Computed values

r²SCAN+U+rVV10 gives C14H26CoO20S2 (P-1) an on-site magnetic moment m_Co of 2.66 μ_B. PBEsol gives URh2Si2 (I4/mmm) (under biaxial strain of +3.6% in the (110) plane) an εzz (z normal to the (110) plane) of -1.410 %. AM05 predicts that TmZn (Pm-3m) has a formation enthalpy of -0.34 eV atom⁻¹. HSE06+D3 gives InSbS4 (P2/m) (-1.5% uniaxial strain along [010], other dimensions held) an average nearest-neighbor distance of 2.512 Å, a smallest first-neighbour distance of indium of 2.583 Å and a longest In–neighbour distance in the first coordination sphere of 2.642 Å. r2SCAN gives FePt6Ga (P4/mmm) a calculated band gap of 0.00 eV. r²SCAN+rVV10 with HSE06 band edges predicts that the point defect La_Ca in Ba2CaTe3 (P-3m1) has a number of unpaired electrons in the +1 charge state of 0.00 and a number of unpaired electrons in the 0 charge state of 1. r2SCAN gives La3CuAl3Sn2 (P-62m) an interband part of Im ε(ω) at a photon energy of 0.5 eV of 23, an interband part of Im ε(ω) at a photon energy of 0.75 eV of 16, an interband part of Im ε(ω) at a photon energy of 1 eV of 25, an interband part of Im ε(ω) at a photon energy of 1.25 eV of 38, an interband part of Im ε(ω) at a photon energy of 1.5 eV of 31 and an interband part of Im ε(ω) at a photon energy of 2 eV of 26. r²SCAN+U shifted to the HSE06 gap predicts that iron orthotantalate (FeTaO4) (Cmmm) has an absorption threshold for vertical transitions at α = 1 μm⁻¹ of 3.39 eV, a calculated E_onset − Eg of 0.09 eV, an absorption threshold for vertical transitions at α = 10 μm⁻¹ of 4.08 eV, a direct optical absorption coefficient α at λ = 589 nm of 0.00 per μm and a η_max of an ideal 0.5 μm thick solar cell (direct transitions only) of 0.9 %.